Task: estimate the r2SCAN result for Pb4Sn2S2TeSe3 (Cm) (remark: doubtful: it includes the strain energy of another functional's geometry).
Answer: energy of mixing from Pb2SnSTe2 and Pb2SnSSe2 in the P3m1 structure 9.206 meV/atom